Simulation summary

| Crystal | Space group | Theory | Calculated widest DOS gap near the Fermi level EF [eV] | Calculated highest occupied to lowest unoccupied eigenvalue gap [eV] |
|---|---|---|---|---|
| Cd4ZnSe2Te3 | Imm2 | DFT-HSE06 | 1.383 | 1.383 |